Simulation summary

r2SCAN meta-GGA gives AlO4ScZn in Cmcm, #63 a volume of the conventional unit cell of 311.1 Å³, a number of formula units Z of 4 and a volume per atom of 11.11 Å³.